DFT results

With r2SCAN + spin-orbit coupling, we obtain for tetragonal ordered Mg0.4Cd0.6Se [I-4m2] a spin-orbit split-off energy of 0.35 eV, a valence-band spin splitting of 0.00 meV and a SOC-induced conduction-band spin splitting of 0.00 meV.

Calculations on orthorhombic Mg6 Ni6 Y1 [Immm] with r2SCAN yield a reflectance dip wavelength of 490 nm and a dip reflectivity R_dip of 46 %.